First-principles data

Calculations on Ba2ScAuO4 [P4/mmm] with MACE-MPA-0 (machine-learned potential) yield a volume of 18.1 Å³/atom. Calculations on Mo on the La site in A-type lanthanum(III) oxide with DD-RSH-CAM yield a zero phonon line (electron capture at charge +3) of 3.52 eV, a relaxation energy (electron capture at charge +3) of 1.28 eV, a mean phonon energy (electron capture at charge +3) of 83 meV, a lower bound on the Huang Rhys factor (electron capture at charge +3) of 15.4, a classical barrier to nonradiative capture (electron capture at charge +3) of 0.98 eV and an emission peak if radiative (electron capture at charge +3) of 2.24 eV. With r²SCAN, we obtain for hexagonal Rb$_{2}$PaSi$_{3}$O$_{9}$ [P6$_{3}$/m, hexagonal] an energy above hull of 0.0 meV/atom, a cohesive energy of 6.22 eV/atom, a density of 4.33 g/cm³ and a formation energy with spin-orbit coupling of -3.058 eV/atom. Calculations on CuB4S5 [C2/m] with r²SCAN yield an energy of formation of -0.39 eV/atom.